Simulation summary

With DFT (r2SCAN), we obtain for CoO12Pu3Rb2 (R-3m, no. 166) an electron mass (in the ab plane) of 2.4 m_e and an electron mass (along c) of 1.2 m_e.
Calculations on a Bi atom occupying an Ag lattice site in 3R-AgGaO2 (sublattice concentration 1/13) with HISS yield a calculated gap between filled and empty levels of 1.215 eV, a net spin moment of the cell of 2 μB and a largest spin moment on one atom of 0.278 μB.
Calculations on TlNiPuCl6 (P-31c) with r2SCAN+U yield a largest spin moment within a sphere of 4.72 μB.
Calculations on N5Nb3RuTa (P3m1, no. 156) with DFT (r2SCAN) yield a formation energy of -0.85 eV/atom.
Calculations on AgAuBr2Cl2 (C2/c, no. 15) with r2SCAN+rVV10 yield an electron effective mass of 1.00 m_e.
With r2SCAN+rVV10, we obtain for P63/mmc Zr3Al3C5(0001) on Pm-3m KMgF3(100) (remark: this method failed a lab check: work of separation) a work of separation of 0.80 J/m².
Calculations on R-3c Fe2O3(0001) on Fm-3m GeTe(111) with r2SCAN+rVV10 yield a work of separation of 1.15 J/m², a shortest distance across of 1.94 Å and an interface dipole of -1.53 eV.
Calculations on a vacant O site paired with a F atom occupying an O lattice site in C-type O3Sc2 with hybrid DFT (HSE06) yield a binding energy (positive if they attract) (F_O(+1) + v_O(+2) → F_O–v_O(+3)) of -0.43 eV, a binding energy (positive if they attract) (F_O(+1) + v_O(+1) → F_O–v_O(+2)) of -0.22 eV, a binding energy (positive if they attract) (F_O(+1) + v_O(0) → F_O–v_O(+1)) of 0.02 eV, a binding energy (positive if they attract) (F_O(0) + v_O(0) → F_O–v_O(0)) of 0.23 eV, a binding energy (positive if they attract) (F_O(-1) + v_O(0) → F_O–v_O(-1)) of 0.18 eV and a binding energy (positive if they attract) (F_O(-1) + v_O(-1) + e⁻ → F_O–v_O(-3)) of 0.00 eV.
With DFT (r2SCAN), we obtain for SmCoGa5 (P4/mmm) a unscreened plasma energy of free electrons of 4.76 eV, a least unscreened plasma energy over polarisations of 3.55 eV, a lowest plasmon of 14.80 eV, a sunlight absorbed by an opaque piece of 41 %, a daylight through a 10 nm film of 16 % and a width of hyperbolic range of 0.00 eV.
With WC, we obtain for V6C3O (R3) (remark: doubtful: it includes the strain energy of another functional's geometry) a formation energy of -0.83 eV/atom.
Calculations on TiTa2Rh3 (Cmmm) with DFT (r2SCAN) yield a mean Bader basin volume (Ti) of 9.3 Å³, a mean Bader basin volume (Ta) of 14.1 Å³ and a mean Bader basin volume (Rh) of 18.2 Å³.
With hybrid DFT (HSE06), we obtain for Cs2F6NdRb (P21/c, no. 14) (remark: 4f levels left out) a calculated band gap of 8.31 eV.
Calculations on the (100) surface of Bi3SbTe6 (Cm, no. 8) with r2SCAN+D4 yield a surface energy of 0.13 J/m2.
Calculations on the 121Sb Mössbauer resonance in Br8H2KSb (P-1, no. 2) with r2SCAN+rVV10 yield an isomer shift against InSb (Sb) of 2.54 mm/s, a quadrupole coupling (Sb) of -0.85 mm/s, a field gradient Vzz (Sb) of 1.95 ×10²¹ V/m² and a field gradient's asymmetry (Sb) of 0.55.
With DFT (r2SCAN), we obtain for the (100) surface of Ag3MnS4 (I-42m, no. 121) (11.2 Å thin film) a density of states within about 0.2 eV of the Fermi level of 0.300 states/eV per atom, a spin polarisation near the Fermi level of 87.32 % and a largest spin moment on one atom of 2.999 μB.
With DFT (r2SCAN), we obtain for GeO8P2Zn (C2/m, no. 12) (evaluated at temperature T = 300 K) a cubic forces at classical thermal displacements percent of harmonic of 12 and a tunnelling percent of conductivity of 10.